Computed values

[rev-vdW-DF2] trigonal BiGaI [P-3m1, no. 164]: unit cell volume (6 atoms) = 195.0 Å³
[PBEsol] rhombohedral barium metatitanate: unit cell volume (hexagonal axes, 15 atoms) = 191.9 Å³
[PBE] orthorhombic vanadium(III) oxyfluoride [Pmn2_1, no. 31]: unit cell volume = 66.90 Å³, number of formula units Z = 2
[PBEsol] orthorhombic F2S3SnSr2 [Pnma, no. 62]: unit cell volume = 652.5 Å³, number of atoms in the cell = 32
[r2SCAN] Pb6S2TeSe3 [Cm]: unit cell volume (Z = 2) = 704.7 Å³, volume per atom = 29.36 Å³
[r2SCAN] rhombohedral Au2NiSn4 [R-3m, no. 166]: unit cell volume (hexagonal axes, 21 atoms) = 461.6 Å³
[r2SCAN] half-Heusler ScNiBi [F-43m]: unit cell volume = 239.4 Å³, number of atoms in the cell = 12, volume per atom = 19.95 Å³
[PBE] AlCTi2 MAX phase: unit cell volume = 111.9 Å³, number of formula units Z = 2, volume per atom = 13.98 Å³
[LDA] cubic AgSbZn [F-43m, no. 216]: unit cell volume = 247.7 Å³, number of atoms in the cell = 12
[PBEsol] rhombohedral Al2B2GaSb5 [R3m, no. 160]: unit cell volume (hexagonal axes, Z = 3) = 733.0 Å³
[MACE-MPA-0 (machine-learned potential)] orthorhombic Cu2FeSe4Si [Fmm2, no. 42] (remark: not the ground state): unit cell volume = 690.9 Å³, number of formula units Z = 4
[PET-OMAD-S (machine-learned potential)] monoclinic niobium diarsenide [C2/m, no. 12]: unit cell volume = 213.2 Å³, number of atoms in the cell = 12
[r2SCAN] rhombohedral Pt3S2 [R32, no. 155]: unit cell volume (hexagonal axes, 15 atoms) = 256.2 Å³
[HSE06] orthorhombic NbNi2 [Cmcm, no. 63] (remark: doubtful): unit cell volume = 154.5 Å³, number of atoms in the cell = 12
[PBEsol] hcp Gd [P63/mmc]: unit cell volume (2 atoms) = 61.28 Å³
[r2SCAN] monoclinic Ga4S3Se [Pm, no. 6]: unit cell volume = 189.1 Å³, number of formula units Z = 1, volume per atom = 23.64 Å³